First-principles data

When HfSnPt2Se8 (space group P2/m) (ε_biax = +1.5% in the (001) plane) is calculated with HSE06, the calculated E_gap is 0.65 eV.